{"formula": "Mn₃Si₄O₁₂", "sg": "P1̄, #2", "xc": "harmonic phonons (r2SCAN+U+rVV10, with PBEsol+U's Born charges)", "lowest optical phonon at Γ (negative if imaginary) by r2SCAN+U [cm⁻¹]": 95, "highest phonon at Γ without the LO shift by r2SCAN+U [cm⁻¹]": 1125, "lowest phonon among the waves that double the cell (negative if imaginary) by r2SCAN+U [cm⁻¹]": 17, "most imaginary phonon (negative, or 0 if there is none) by r2SCAN+U [cm⁻¹]": 0, "top of the phonon spectrum by r2SCAN+U [cm⁻¹]": 1187, "mean phonon frequency by r2SCAN+U [cm⁻¹]": 491}